Calculated properties

RuFeSc2 (P4/mmm, #123) | PBEsol+DMFT | Sommerfeld coefficient γ: 30.724 mJ/(mol K²)
Nb2WTiO8 (Cmmm) | PBEsol+DMFT | Sommerfeld coefficient γ: 17.30 mJ/(mol K²)
L10 NiPd (P4/mmm) | PBEsol+DMFT | Sommerfeld coefficient γ: 33.40 mJ/(mol K²)
CoRh2Cr (I4/mmm, #139) | PBEsol+DMFT | Sommerfeld coefficient γ: 35.388 mJ/(mol K²)